DFT results

Formula & Space group & Method & Result \\
\hline
CaV2O5 & Pmmn & HSE06 & unit cell volume 201.9 Å³; number of atoms in the cell 16 \\
Hf1 O8 Si1 Zn4 & I-4, #82 & PBE & unit cell volume (Z = 2) 361.5 Å³ \\
AgAu & R-3m & r²SCAN & unit cell volume (hexagonal axes) 104.3 Å³; number of atoms in the cell 6 \\
Ag7 Ir1 & Fm-3m, #225 & r²SCAN+SOC & unit cell volume (32 atoms) 535.2 Å³ \\